Calculations on CsCl-type HfRu with PBEsol with spin–orbit coupling yield a superconducting T<sub>c</sub> for a Coulomb pseudopotential of 0.10 of 0.00 K and a superconducting T<sub>c</sub> for a Coulomb pseudopotential of 0.16 of 0.00 K.
Calculations on Np in Pnma with PBEsol with spin–orbit coupling yield a superconducting T<sub>c</sub> for a Coulomb pseudopotential of 0.10 of 0.36 K and a superconducting T<sub>c</sub> for a Coulomb pseudopotential of 0.16 of 0.00 K.
With PBEsol with spin–orbit coupling, we obtain for C15 CaPt<sub>2</sub> a superconducting T<sub>c</sub> for a Coulomb pseudopotential of 0.10 of 1.3 K and a superconducting T<sub>c</sub> for a Coulomb pseudopotential of 0.16 of 0.32 K.
Calculations on Ba<sub>3</sub>BiO in Pm-3m with PBEsol with spin–orbit coupling yield a superconducting T<sub>c</sub> for a Coulomb pseudopotential of 0.10 of 0.36 K and a superconducting T<sub>c</sub> for a Coulomb pseudopotential of 0.16 of 0.00 K.
Calculations on Ru<sub>2</sub>Al<sub>3</sub> in I4/mmm with DFT (r2SCAN) yield a superconducting T<sub>c</sub> for a Coulomb pseudopotential of 0.10 of 0.00 K and a superconducting T<sub>c</sub> for a Coulomb pseudopotential of 0.16 of 0.00 K.
With DFT (r2SCAN), we obtain for Ca2In in Pnma a superconducting T<sub>c</sub> for a Coulomb pseudopotential of 0.10 of 0.00 K and a superconducting T<sub>c</sub> for a Coulomb pseudopotential of 0.16 of 0.00 K.
Calculations on YAuSn in P63mc with DFT (r2SCAN) yield a superconducting T<sub>c</sub> for a Coulomb pseudopotential of 0.10 of 0.00 K and a superconducting T<sub>c</sub> for a Coulomb pseudopotential of 0.16 of 0.00 K.
Calculations on NiSbSe in P2<sub>1</sub>3 with PBEsol with spin–orbit coupling yield a superconducting T<sub>c</sub> for a Coulomb pseudopotential of 0.10 of 0.00 K and a superconducting T<sub>c</sub> for a Coulomb pseudopotential of 0.16 of 0.00 K.
With DFT (r2SCAN), we obtain for LaRu<sub>2</sub>GeN in Cmcm a superconducting T<sub>c</sub> for a Coulomb pseudopotential of 0.10 of 0.80 K and a superconducting T<sub>c</sub> for a Coulomb pseudopotential of 0.16 of 0.10 K.
With DFT (r2SCAN), we obtain for CaMg5Ga2 in Immm a superconducting T<sub>c</sub> for a Coulomb pseudopotential of 0.10 of 0.10 K and a superconducting T<sub>c</sub> for a Coulomb pseudopotential of 0.16 of 0.00 K.
Calculations on Rh5InAl4 in P4/mmm with DFT (r2SCAN) yield a superconducting T<sub>c</sub> for a Coulomb pseudopotential of 0.10 of 0.00 K and a superconducting T<sub>c</sub> for a Coulomb pseudopotential of 0.16 of 0.00 K.
With DFT (r2SCAN), we obtain for MgTaRuRh in F-43m a superconducting T<sub>c</sub> for a Coulomb pseudopotential of 0.10 of 0.00 K and a superconducting T<sub>c</sub> for a Coulomb pseudopotential of 0.16 of 0.00 K.
Calculations on Y<sub>3</sub>Ru in Pnma with DFT (r2SCAN) yield a superconducting T<sub>c</sub> for a Coulomb pseudopotential of 0.10 of 0.29 K and a superconducting T<sub>c</sub> for a Coulomb pseudopotential of 0.16 of 0.00 K.
With DFT (r2SCAN), we obtain for Y2NiZn in P21/m a superconducting T<sub>c</sub> for a Coulomb pseudopotential of 0.10 of 2.0 K and a superconducting T<sub>c</sub> for a Coulomb pseudopotential of 0.16 of 0.72 K.